## TaNb2W2 (#63)
DFT (r2SCAN) results
ε″ (interband, 3 eV): 20
ε″ (interband, 5 eV): 23

## La3Cu4 (#63)
DFT (r2SCAN) results
elastic constant C11: 97.5 GPa
elastic constant C12: 52.3 GPa
elastic constant C13: 49.9 GPa
elastic constant C22: 77.6 GPa
elastic constant C23: 56.6 GPa
elastic constant C33: 69.7 GPa